First-principles data

r²SCAN run on Ag2Zn2Al3 (space group P21/c) finished: E above hull = 105 meV atom⁻¹, atomization energy per atom = 2.71 eV/atom, Fermi-level density of states = 0.30 per eV per atom, Sommerfeld constant without mass enhancement = 4.97 mJ/(mol K²), crystal density = 6.04 g/cc
r²SCAN run on hexagonal SrCaSn6 (space group P-6m2) finished: E above hull = 91 meV atom⁻¹, atomization energy per atom = 3.27 eV/atom, Fermi-level density of states = 0.44 per eV per atom, Sommerfeld constant without mass enhancement = 8.32 mJ/(mol K²), crystal density = 6.11 g/cc, formation enthalpy with spin-orbit coupling = -0.340 eV/atom
r²SCAN run on monoclinic CoRhIr2 (space group Cm) finished: E above hull = 27 meV atom⁻¹, atomization energy per atom = 6.10 eV/atom, Fermi-level density of states = 0.89 per eV per atom, Sommerfeld constant without mass enhancement = 8.36 mJ/(mol K²), crystal density = 16.94 g/cc, formation enthalpy with spin-orbit coupling = -0.002 eV/atom
r²SCAN run on FeHC5O4 (space group C2/m) finished: E above hull = 166 meV atom⁻¹, atomization energy per atom = 5.86 eV/atom, Fermi-level density of states = 0.05 per eV per atom, Sommerfeld constant without mass enhancement = 1.3 mJ/(mol K²), crystal density = 2.70 g/cc
r²SCAN run on Hf2TaFe3 (space group P4/mmm) finished: E above hull = 87 meV atom⁻¹, atomization energy per atom = 5.89 eV/atom, Fermi-level density of states = 0.48 per eV per atom, Sommerfeld constant without mass enhancement = 6.78 mJ/(mol K²), crystal density = 12.95 g/cc, formation enthalpy with spin-orbit coupling = -0.120 eV/atom
r²SCAN run on hexagonal Ti2IrAl3 (space group P63/mmc) finished: E above hull = 56 meV atom⁻¹, atomization energy per atom = 5.26 eV/atom, Fermi-level density of states = 0.51 per eV per atom, Sommerfeld constant without mass enhancement = 7.26 mJ/(mol K²), crystal density = 6.59 g/cc, formation enthalpy with spin-orbit coupling = -0.708 eV/atom
r²SCAN run on tetragonal SrAu2GaAl (space group P4/nmm) finished: E above hull = 2 meV atom⁻¹, atomization energy per atom = 3.69 eV/atom, Fermi-level density of states = 0.42 per eV per atom, Sommerfeld constant without mass enhancement = 4.90 mJ/(mol K²), crystal density = 9.01 g/cc, formation enthalpy with spin-orbit coupling = -0.698 eV/atom
r²SCAN run on orthorhombic Mg2Au3Zn5 (space group Cmc21) finished: E above hull = 28 meV atom⁻¹, atomization energy per atom = 2.40 eV/atom, Fermi-level density of states = 0.23 per eV per atom, Sommerfeld constant without mass enhancement = 5.5 mJ/(mol K²), crystal density = 9.54 g/cc, formation enthalpy with spin-orbit coupling = -0.312 eV/atom
r²SCAN run on monoclinic Sc2Mo4Ga3C3 (space group C2/c) finished: E above hull = 0.0 meV atom⁻¹, atomization energy per atom = 5.62 eV/atom, Fermi-level density of states = 0.46 per eV per atom, Sommerfeld constant without mass enhancement = 13.0 mJ/(mol K²), crystal density = 7.09 g/cc
r²SCAN run on tetragonal La2RuPdN (space group P4/mmm) finished: E above hull = 92 meV atom⁻¹, atomization energy per atom = 5.47 eV/atom, Fermi-level density of states = 0.38 per eV per atom, Sommerfeld constant without mass enhancement = 4.50 mJ/(mol K²), crystal density = 7.95 g/cc
r²SCAN run on Ba2RhPt3Sn4 (space group P-4m2) finished: E above hull = 11 meV atom⁻¹, atomization energy per atom = 4.77 eV/atom, Fermi-level density of states = 0.54 per eV per atom, Sommerfeld constant without mass enhancement = 12.7 mJ/(mol K²), crystal density = 9.94 g/cc, formation enthalpy with spin-orbit coupling = -0.790 eV/atom
r²SCAN run on monoclinic Ag3Au6In (space group P21/m) finished: E above hull = 23 meV atom⁻¹, atomization energy per atom = 3.24 eV/atom, Fermi-level density of states = 0.27 per eV per atom, Sommerfeld constant without mass enhancement = 6.3 mJ/(mol K²), crystal density = 15.06 g/cc, formation enthalpy with spin-orbit coupling = -0.086 eV/atom
r²SCAN run on Mg4ZrTa3N8 (space group R-3m) finished: E above hull = 85 meV atom⁻¹, atomization energy per atom = 6.01 eV/atom, Fermi-level density of states = 0.23 per eV per atom, Sommerfeld constant without mass enhancement = 8.5 mJ/(mol K²), crystal density = 8.24 g/cc, formation enthalpy with spin-orbit coupling = -1.340 eV/atom
r²SCAN run on tetragonal CrPt9Sn2 (space group P4/mmm) finished: E above hull = 22 meV atom⁻¹, atomization energy per atom = 5.45 eV/atom, Fermi-level density of states = 0.94 per eV per atom, Sommerfeld constant without mass enhancement = 26.4 mJ/(mol K²), crystal density = 17.89 g/cc, formation enthalpy with spin-orbit coupling = -0.322 eV/atom
r²SCAN run on cubic Pd4InSn12 (space group Im-3) finished: E above hull = 98 meV atom⁻¹, atomization energy per atom = 3.57 eV/atom, Fermi-level density of states = 0.38 per eV per atom, Sommerfeld constant without mass enhancement = 15.1 mJ/(mol K²), crystal density = 7.64 g/cc, formation enthalpy with spin-orbit coupling = -0.156 eV/atom
r²SCAN run on orthorhombic Ta3Ru4Cu (space group Pmmm) finished: E above hull = 7 meV atom⁻¹, atomization energy per atom = 6.97 eV/atom, Fermi-level density of states = 0.27 per eV per atom, Sommerfeld constant without mass enhancement = 5.12 mJ/(mol K²), crystal density = 13.98 g/cc, formation enthalpy with spin-orbit coupling = -0.362 eV/atom
r²SCAN run on ScZr2 (space group C2/c) finished: E above hull = 9 meV atom⁻¹, atomization energy per atom = 5.14 eV/atom, Fermi-level density of states = 0.93 per eV per atom, Sommerfeld constant without mass enhancement = 6.60 mJ/(mol K²), crystal density = 5.31 g/cc
r²SCAN+rVV10 run on trigonal YCoBr (space group P-3m1) finished: E above hull = 0.0 meV atom⁻¹, atomization energy per atom = 4.71 eV/atom, Fermi-level density of states = 0.27 per eV per atom, Sommerfeld constant without mass enhancement = 1.89 mJ/(mol K²), crystal density = 5.33 g/cc
r²SCAN run on rhombohedral Ag2GaAl4 (space group R-3m) finished: E above hull = 31 meV atom⁻¹, atomization energy per atom = 3.27 eV/atom, Fermi-level density of states = 0.34 per eV per atom, Sommerfeld constant without mass enhancement = 5.60 mJ/(mol K²), crystal density = 5.67 g/cc
r²SCAN run on orthorhombic W2RhPt (space group Pmm2) finished: E above hull = 14 meV atom⁻¹, atomization energy per atom = 6.98 eV/atom, Fermi-level density of states = 0.47 per eV per atom, Sommerfeld constant without mass enhancement = 4.40 mJ/(mol K²), crystal density = 18.53 g/cc, formation enthalpy with spin-orbit coupling = -0.203 eV/atom
r²SCAN run on CaMgSn (space group P-62m) finished: E above hull = 0.0 meV atom⁻¹, atomization energy per atom = 3.00 eV/atom, Fermi-level density of states = 0.005 per eV per atom, Sommerfeld constant without mass enhancement = 0.036 mJ/(mol K²), crystal density = 3.79 g/cc, formation enthalpy with spin-orbit coupling = -0.650 eV/atom
r²SCAN run on tetragonal MnPdAuZn (space group I-4m2) finished: E above hull = 60 meV atom⁻¹, atomization energy per atom = 3.47 eV/atom, Fermi-level density of states = 0.30 per eV per atom, Sommerfeld constant without mass enhancement = 2.84 mJ/(mol K²), crystal density = 11.57 g/cc, formation enthalpy with spin-orbit coupling = -0.419 eV/atom
r²SCAN run on B2 TbTl (remark: 4f levels left out) finished: E above hull = 13 meV atom⁻¹, Fermi-level density of states = 0.68 per eV per atom, Sommerfeld constant without mass enhancement = 3.20 mJ/(mol K²), crystal density = 11.17 g/cc, formation enthalpy with spin-orbit coupling = -0.514 eV/atom
r²SCAN run on Sc2Co2Sn (space group C2/c) finished: E above hull = 94 meV atom⁻¹, atomization energy per atom = 4.52 eV/atom, Fermi-level density of states = 0.45 per eV per atom, Sommerfeld constant without mass enhancement = 5.35 mJ/(mol K²), crystal density = 6.27 g/cc, formation enthalpy with spin-orbit coupling = -0.363 eV/atom
r²SCAN run on tetragonal Zr4VNi4P4 (space group I4/m) finished: E above hull = 69 meV atom⁻¹, atomization energy per atom = 5.68 eV/atom, Fermi-level density of states = 0.66 per eV per atom, Sommerfeld constant without mass enhancement = 20.3 mJ/(mol K²), crystal density = 6.98 g/cc
r²SCAN run on tetragonal CaCuSi3 (space group I4mm) finished: E above hull = 100 meV atom⁻¹, atomization energy per atom = 4.27 eV/atom, Fermi-level density of states = 0.18 per eV per atom, Sommerfeld constant without mass enhancement = 2.10 mJ/(mol K²), crystal density = 3.71 g/cc
r²SCAN+rVV10 run on monoclinic TaNb2Te6 (space group Cm) finished: E above hull = 0.0 meV atom⁻¹, atomization energy per atom = 4.61 eV/atom, Fermi-level density of states = 0.36 per eV per atom, Sommerfeld constant without mass enhancement = 7.65 mJ/(mol K²), crystal density = 7.83 g/cc, formation enthalpy with spin-orbit coupling = -0.509 eV/atom
r²SCAN+rVV10 run on TaNi2Sb2 (space group Pnma) finished: E above hull = 92 meV atom⁻¹, atomization energy per atom = 4.96 eV/atom, Fermi-level density of states = 0.50 per eV per atom, Sommerfeld constant without mass enhancement = 5.95 mJ/(mol K²), crystal density = 9.43 g/cc, formation enthalpy with spin-orbit coupling = -0.208 eV/atom
r²SCAN run on LiPuRuRh (space group F-43m) finished: E above hull = 52 meV atom⁻¹, atomization energy per atom = 4.42 eV/atom, Fermi-level density of states = 0.86 per eV per atom, Sommerfeld constant without mass enhancement = 8.16 mJ/(mol K²), crystal density = 12.04 g/cc, formation enthalpy with spin-orbit coupling = -0.328 eV/atom
r²SCAN+rVV10 run on monoclinic NaCuTeSe3 (space group P21/m) finished: E above hull = 74 meV atom⁻¹, atomization energy per atom = 3.02 eV/atom, Fermi-level density of states = 0.12 per eV per atom, Sommerfeld constant without mass enhancement = 1.68 mJ/(mol K²), crystal density = 5.24 g/cc, formation enthalpy with spin-orbit coupling = -0.367 eV/atom
r²SCAN run on monoclinic LaMg3Cu (space group P21/m) finished: E above hull = 51 meV atom⁻¹, atomization energy per atom = 2.69 eV/atom, Fermi-level density of states = 0.52 per eV per atom, Sommerfeld constant without mass enhancement = 6.15 mJ/(mol K²), crystal density = 3.88 g/cc
r²SCAN run on tetragonal Y2ScAuN (space group P4/mmm) finished: E above hull = 100 meV atom⁻¹, atomization energy per atom = 5.29 eV/atom, Fermi-level density of states = 0.44 per eV per atom, Sommerfeld constant without mass enhancement = 5.15 mJ/(mol K²), crystal density = 7.25 g/cc, formation enthalpy with spin-orbit coupling = -1.215 eV/atom